CuGaC4PN3 in R3m, No. 160 was studied in r²SCAN (remark: doubtful: the cell and its end members may not have kept one structure), where its ΔE_mix vs. P-43m CuGaC4N4 and P-43m CuGaC4P4 equals -33.15 meV/atom.